| Formula | Space group | Functional | Average Sc Bader charge [e] | Average Ag Bader charge [e] | Average In Bader charge [e] |
|---|---|---|---|---|---|
| ScAg2In | Fm-3m | r2SCAN meta-GGA | 1.54 | -0.77 | 0.00 |